Simulation summary

PdCu4Sn [F-43m] by SCAN → density of states within about 0.2 eV of the Fermi level 0.474 states/eV per atom
Hf3Si5Ge [C2], using the Ti3Si5Ge cell parameters by r²SCAN → density of states within about 0.2 eV of the Fermi level 0.304 states/eV per atom, shear modulus (Hill average) 145.1 GPa, Young's modulus (Hill average) 361.1 GPa, Poisson's ratio (Hill average) 0.244, longitudinal speed of sound in a polycrystal 6.658 km/s, transverse speed of sound in a polycrystal 3.874 km/s
Sc3RhAl3Si2 [P-62m] by rSCAN → density of states within about 0.2 eV of the Fermi level 0.323 states/eV per atom
(110) TaW4Mo5 surface [P4/mmm], 8.9 Å thick film by r²SCAN (remark: doubtful) → density of states within about 0.2 eV of the Fermi level 0.667 states/eV per atom
AgAl3 [Pmmm] by HISS → density of states within about 0.2 eV of the Fermi level 0.283 states/eV per atom
Ge3Si4C3 [Cm], at 12 gigapascals by PBEsol+D3(BJ) (remark: doubtful: the k-mesh, or the interpolation on it, may be too coarse) → density of states within about 0.2 eV of the Fermi level 0.127 states/eV per atom
ReGa [P2_13] by MS1 → density of states within about 0.2 eV of the Fermi level 0.787 states/eV per atom
Ti2Ag3 [I4/mmm], at 10 gigapascals by PBEsol → density of states within about 0.2 eV of the Fermi level 0.946 states/eV per atom, spin polarisation near the Fermi level -7.70 %, largest spin moment on one atom 0.451 μB
Nb5Al3 [Cmmm] by rSCAN → density of states within about 0.2 eV of the Fermi level 0.603 states/eV per atom
SnSiC [P-3m1] by r²SCAN → density of states within about 0.2 eV of the Fermi level 0.080 states/eV per atom
ScHfTi2P2 [I4mm] by LDA → density of states within about 0.2 eV of the Fermi level 0.739 states/eV per atom
Al5P3BiSb [R3m] by r²SCAN → density of states within about 0.2 eV of the Fermi level 0.048 states/eV per atom
Au3Mn2 [I4/mmm] by MVS (remark: not the ground state) → density of states within about 0.2 eV of the Fermi level 0.313 states/eV per atom, spin polarisation near the Fermi level -15.29 %, largest spin moment on one atom 4.119 μB
CaPdGaGe [R3m] by PBEsol → density of states within about 0.2 eV of the Fermi level 0.439 states/eV per atom, mean Fermi velocity 5.911 10⁵ m/s, shear modulus (Hill average) 27.13 GPa, Young's modulus (Hill average) 72.09 GPa, elastic constant C11 130.1 GPa, elastic constant C12 76.74 GPa
tetrataenite (NiFe) by LDA → density of states within about 0.2 eV of the Fermi level 0.693 states/eV per atom, mean Fermi velocity 4.227 10⁵ m/s, spin polarisation near the Fermi level -11.42 %, largest spin moment on one atom 2.414 μB; vs measured: Fe0.5Ni0.5 (alloy, Fm-3m): ordered moment = 2.6 μB (for Fe, neutron diffraction and magnetometry)
LaSrPdAg [Amm2] by HSE06 → density of states within about 0.2 eV of the Fermi level 0.670 states/eV per atom, mean Fermi velocity 4.681 10⁵ m/s